- CdNiGe2O6 (C2/c), (010) surface: DFT-r2SCAN E_surf 0.82 J/m²
- nickel niobium selenide NiNb4Se8 (P63/mmc, #194): DFT-r2SCAN magnetic moment per atom 0.13 μB per atom